| formula | symmetry | case | theory | remark | semilocal ionisation potential IP = E_vac − EV [eV] | surface EA (semi-local DFT) [eV] |
|---|---|---|---|---|---|---|
| (1 1 0) BiAlSnO6 surface | P42nm | - | r2SCAN+rVV10 | - | 7.95 | 7.00 |
| (1 0 0) LuYO3 surface | Pnma | - | r2SCAN+rVV10 | about 0.4 eV more on a face of like energy | 5.64 | 0.68 |
| (2 0 1) calcium metatantalate surface | Pnma | against: InP | r2SCAN meta-GGA | - | 6.80 | 2.74 |